Compound  Symmetry  Case  Method  Average phonon linewidth-to-frequency ratio at 300 K from the r2SCAN Boltzmann transport equation with the mass of one element modified [%]
Rb8AuIn11  R-3c  temperature: 300, mass of: Au, mass: 35.0  Boltzmann equation in r2SCAN, with Au's mass set to 35  8.11